With r²SCAN, we obtain for AgAu₄Cu (C2/m, No. 12) a single-crystal elastic constant C46 of 1.6 GPa.